First-principles data

* hexagonal Li2O2 (P63/mmc), Cl-on-O substitution: r2SCAN with HSE06 band edges unpaired-electron count n_unp at a net charge of +1 0.00, unpaired-electron count n_unp at a net charge of 0 1, unpaired-electron count n_unp at a net charge of -1 0.00
* rhombohedral Pb7SSe4Te2 (R-3m), +0.8% uniaxial strain along [11-20]: PBEsol E(ε) − E(0) 0.304 meV per atom, σ_uniaxial (tensile > 0) 0.434 GPa
* tetragonal Hf4CuSi (P4/mcc): r2SCAN minimum Cu–Cu interatomic distance 2.59 Å, minimum Si–Si interatomic distance 2.59 Å, Hf–Cu nearest-neighbor distance 2.79 Å
* monoclinic NaP2 (C2/m), at 600 K: r2SCAN cubic force at classical thermal amplitudes (% of harmonic) 25, percentage share of four-phonon interactions in the scattering of heat-conducting phonons 37, coherence contribution to lattice thermal conductivity in percent 17
* Cs3Cd2Br3Cl4 (Immm): r2SCAN+rVV10 occupation n_5p per Cs atom 6.0, normalized first moment of the occupied Cs 5p projected density of states about the VBM -6.40 eV, occupation n_4d per Cd atom 10, normalized first moment of the occupied Cd 4d projected density of states about the VBM -7.00 eV, occupation n_4p per Br atom 5.7, normalized first moment of the occupied Br 4p projected density of states about the VBM -1.06 eV
* orthorhombic KZr2Se4 (Cmcm): r2SCAN+rVV10 shear modulus 32 GPa, Young's modulus (Y) 81 GPa
* tetragonal Sc4IrCu3 (P4/mmm): r2SCAN calculated band gap with SOC 0.00 eV
* In5P2As2Sb (Cm): PBEsol (remark: without LO-TO splitting) highest optical phonon frequency at Γ 309 1/cm
* Ba3Ge2N2 (P21/m): r2SCAN+rVV10 occupation n_2p per N atom 4.4, N 2p-band center vs. EF (occupied states) -2.33 eV
* tetragonal Sc4MgRu (P4/mmm): r2SCAN product of resistivity and electron mean free path along the least favourable axis 208 ×10⁻¹⁶ Ω m²
* tetragonal ThNBr (P4/nmm), Br vacancy: DD-RSH-CAM (remark: further charges may be stable) ε(1+/0) − Ev 3.18 eV, Ec − ε(1+/0) 0.97 eV, ε(0/1-) − Ev 3.86 eV, Ec − ε(0/1-) 0.29 eV
* monoclinic PdZrSe2 (P21/c): HSE06 calculated smallest valence-to-conduction band separation at the same k-point 0.66 eV, calculated band gap with SOC 0.64 eV, calculated lowest direct bandgap including spin-orbit interaction 0.64 eV